compound  symmetry  system  theory  defect formation energy at the valence band maximum (q = +1) [eV]  defect formation energy at the valence band maximum (q = 0) [eV]  defect formation energy at the valence band maximum (q = -1) [eV]
ZnGeAsP  Cc  point defect H_i, at the allowed chemical potentials that minimize its formation energy  r²SCAN with HSE06 band edges  1.07  2.56  2.97
AgHg2AlTe4  I-42m  point defect N_Te, at the allowed chemical potentials that minimize its formation energy  r²SCAN+rVV10 with HSE06 band edges  4.91  4.53  4.55